Simulation summary

crystal; symmetry; functional; remark; result; lab value
V2SiMoC4; No. 156; r2SCAN; -; "calculated density 4.959 g/cc; mean nearest-neighbor separation 1.918 Å; cell parameter a 3.146 Å; c-axis length 10.71 Å; average nearest-neighbor distance at the 4-coordinate V site 1.950 Å"; -
CuInAlTe4 (copper indium aluminum telluride); No. 20; r2SCAN+rVV10; -; "calculated density 5.41 g/cc; energy relative to the most stable decomposition products 19 meV per atom; cohesive energy Ec 3.30 eV/atom"; -
Ra2SrAl2As4 (radium strontium aluminum arsenide); No. 12; PBEsol; -; "calculated density 5.784 g/cc; mean nearest-neighbor separation 2.731 Å; cell parameter a 16.32 Å; unit-cell edge length b 4.210 Å; c-axis length 7.960 Å; cell angle beta (conventional cell) 110.4 deg"; -
Na4Mg3ZnH12 (sodium magnesium zinc hydride); No. 2; r2SCAN; -; "calculated density 1.89 g/cc; energy relative to the most stable decomposition products 34 meV per atom; cohesive energy Ec 2.18 eV/atom"; -
Ni2BeB3 (nickel beryllium boride); No. 194; r2SCAN; -; "calculated density 5.91 g/cc; cohesive energy Ec 5.24 eV/atom; DOS(EF) 0.29 per eV per atom"; -
rock-salt TaC; Fm-3m; r2SCAN; -; "calculated density 14.43 g/cc; energy relative to the most stable decomposition products -30 meV per atom; cohesive energy Ec 8.47 eV/atom; DOS(EF) 0.30 per eV per atom"; density 14800 kg/m³, or 14.8 g/cm³ (rock salt), cohesive energy 1635 kJ/mol, or 8.473 eV per atom (B1)
a-Ge31Se46S23 (at.%); -; r2SCAN+rVV10; a learned potential made the glass; mass density (ρ) 3.55 g/cc; -
Rb2MoWCl12 (rubidium molybdenum tungsten chloride); No. 166; r2SCAN; -; "calculated density 3.219 g/cc; mean nearest-neighbor separation 2.475 Å; cell parameter a 9.535 Å; c-axis length 17.22 Å; avg. distance from W to its 6 NNs 2.320 Å; avg. distance from Mo to its 6 NNs 2.349 Å"; -
SnHgCu2Te3Se; No. 8; r2SCAN+rVV10; -; "calculated density 6.66 g/cc; energy relative to the most stable decomposition products 16 meV per atom; cohesive energy Ec 3.03 eV/atom; DOS(EF) 0.03 per eV per atom"; -
Ag3Au3In; P63/m; r2SCAN; -; "calculated density 13.64 g/cc; energy relative to the most stable decomposition products 46 meV per atom; cohesive energy Ec 3.12 eV/atom; DOS(EF) 0.25 per eV per atom"; -
ScO4N; No. 67; rev-vdW-DF2; -; calculated density 2.56 g/cc; -
amorphous Si82Ca18 oxide; -; r2SCAN+rVV10; a learned potential made the glass; "mass density (ρ) 2.428 g/cc; E-modulus 69.225 GPa; average cation coordination 4.292; bond length (mean) 1.792 Å; ΔE_form -3.042 eV/atom"; -
Ti3GaN (titanium gallium nitride); No. 63; r2SCAN; -; "calculated density 5.57 g/cc; energy relative to the most stable decomposition products -63 meV per atom; cohesive energy Ec 5.50 eV/atom; DOS(EF) 0.56 per eV per atom"; -
a-(SnO2)0.497(ZnO)0.32(Al2O3)0.148(Ga2O3)0.036; -; r2SCAN+rVV10; a learned potential made the glass; "mass density (ρ) 5.548 g/cc; E-modulus 121.251 GPa; average cation coordination 5.069; bond length (mean) 1.979 Å; ΔE_form -2.084 eV/atom"; -
orthorhombic BaCl2; Pnma; r2SCAN; -; "calculated density 3.89 g/cc; energy relative to the most stable decomposition products -2876 meV per atom; cohesive energy Ec 4.49 eV/atom"; density 3.9 g/cm³ (298 K), cohesive energy 304.6 kcal/mol, or 4.403 eV per atom
NiFe2NbTi2As3; No. 119; r2SCAN; -; "calculated density 7.30 g/cc; energy relative to the most stable decomposition products 31 meV per atom; cohesive energy Ec 4.91 eV/atom"; -